{"compound": "CSi2Ge3", "space_group": "Imm2", "method": "PBEsol", "unit cell volume [Å³]": 213.2, "number of formula units Z": 2}
{"compound": "BaP2O4H4", "space_group": "Ccce", "method": "BLYP+D3(BJ)", "remark": "doubtful: it relaxed to a cell whose proportions differ from the given one's by over 8%", "unit-cell volume [Å³]": 540.1, "number of atoms in the cell": 44}
{"compound": "Sn3Zn3Se4Te2", "space_group": "P3m1", "method": "PET-OMAD-S (machine-learned potential)", "volume of the conventional unit cell (12 atoms) [Å³]": 366.7}
{"compound": "gallium aluminum bismuth arsenide (Ga3AlBi3As)", "space_group": "Pm", "method": "HSE06", "conventional cell volume (Z = 1) [Å³]": 237.0, "volume per atom [Å³]": 29.62}
{"compound": "cesium lanthanum iron oxide (CsLaFe12O20)", "space_group": "F23", "method": "HSE06", "volume of the conventional unit cell [Å³]": 2071, "number of atoms in the cell": 136, "volume per atom [Å³]": 15.23}
{"compound": "gallium aluminum oxide (Ga3AlO6)", "space_group": "Cm", "method": "RPBE", "cell volume [Å³]": 220.8, "number of formula units Z": 2}
{"compound": "Pb4SnSeS4", "space_group": "Imm2", "method": "PBE", "cell volume V [Å³]": 543.7, "number of formula units Z": 2}
{"compound": "perovskite SrHfS3", "space_group": "Pnma", "method": "r2SCAN+rVV10", "unit cell volume (Z = 4) [Å³]": 460.0, "volume per atom [Å³]": 23.00}
{"compound": "HfIrRhIn", "space_group": "I-4m2", "method": "LDA", "cell volume V (Z = 2) [Å³]": 129.1}
{"compound": "Cd2Sn2As3Sb", "space_group": "P1", "method": "PBEsol", "cell volume [Å³]": 236.0, "number of formula units Z": 1}
{"compound": "tin lead silicide (Sn3Pb6Si)", "space_group": "R3m", "method": "PBEsol", "unit cell volume (hexagonal axes) [Å³]": 1111, "number of formula units Z": 3}
{"compound": "lead cadmium beryllium selenide (Pb2Cd2BeSe5)", "space_group": "Cm", "method": "HSE06", "conventional cell volume (Z = 2) [Å³]": 576.6}
{"compound": "ordered Ta0.5Nb0.5Pd", "space_group": "P4/mmm", "method": "PET-OMat-S (machine-learned potential)", "volume of the conventional unit cell [Å³]": 65.63, "number of atoms in the cell": 4, "volume per atom [Å³]": 16.41}
{"compound": "orthorhombic Bi2S3", "method": "r2SCAN+D3(BJ)", "cell volume V (20 atoms) [Å³]": 500.6, "volume per atom [Å³]": 25.03}
{"compound": "Sc2AsPO8", "space_group": "I-4m2", "method": "LDA", "volume of the unit cell (Z = 2) [Å³]": 256.7}
{"compound": "La2C2N4ClF", "space_group": "Pm", "method": "HISS+SOC", "volume of the unit cell [Å³]": 151.9, "number of formula units Z": 1, "volume per atom [Å³]": 15.19}
{"compound": "rubidium platinum iron fluoride (RbPtFeF5)", "space_group": "Imma", "method": "PBE+U", "unit-cell volume [Å³]": 540.2, "number of formula units Z": 4}
{"compound": "tin carbide (SnC)", "space_group": "R3m", "method": "PET-OMat-S (machine-learned potential)", "unit cell volume (hexagonal axes, 48 atoms) [Å³]": 787.3}
{"compound": "silver vanadium oxide (AgVO3)", "space_group": "C2/c", "method": "PBE", "unit-cell volume [Å³]": 642.5, "number of atoms in the cell": 40}
{"compound": "intermetallic Mg2PdAg", "space_group": "Fm-3m", "method": "PBEsol", "unit-cell volume (16 atoms) [Å³]": 265.2, "volume per atom [Å³]": 16.57}
{"compound": "brookite TiO2", "space_group": "Pbca", "method": "SevenNet-0 (machine-learned potential)", "conventional cell volume (24 atoms) [Å³]": 265.4}
{"compound": "MgGeO2", "space_group": "P4mm", "method": "rev-vdW-DF2", "unit cell volume [Å³]": 183.9, "number of atoms in the cell": 12}
{"compound": "PbBeSiO4", "space_group": "Cc", "method": "PBEsol", "cell volume V [Å³]": 343.3, "number of formula units Z": 4, "volume per atom [Å³]": 12.26}
{"compound": "AgAl2AsSe2", "space_group": "I-4m2", "method": "HSE06", "unit-cell volume (Z = 2) [Å³]": 290.1, "volume per atom [Å³]": 24.17}
{"compound": "Ir2PdLi3", "space_group": "Cmmm", "method": "MS0", "volume of the conventional unit cell [Å³]": 143.8, "number of formula units Z": 2}
{"compound": "Li3ClF6", "space_group": "Cm", "method": "HSE06", "unit cell volume (20 atoms) [Å³]": 230.0, "volume per atom [Å³]": 11.50}
{"compound": "GaBP2", "space_group": "P3m1", "method": "PET-MAD-S 1.6 (machine-learned potential)", "cell volume (4 atoms) [Å³]": 62.92}
{"compound": "ordered In0.5Al0.5Bi", "space_group": "Fdd2", "method": "PBEsol", "volume of the conventional unit cell (32 atoms) [Å³]": 1113}
{"compound": "NaLiV2Se3S", "space_group": "C2/m", "method": "HSE06", "cell volume V [Å³]": 542.2, "number of formula units Z": 4}
{"compound": "γ-InSe", "method": "LDA", "unit-cell volume (hexagonal axes, Z = 6) [Å³]": 338.5}
{"compound": "Cu2Sn2AsBiSb2", "space_group": "C2", "method": "r2SCAN", "cell volume V (16 atoms) [Å³]": 449.5}
{"compound": "NaCa2BiO", "space_group": "P4/mmm", "method": "PET-OMAD-S+D3(BJ) (machine-learned potential)", "volume of the unit cell [Å³]": 101.4, "number of atoms in the cell": 5}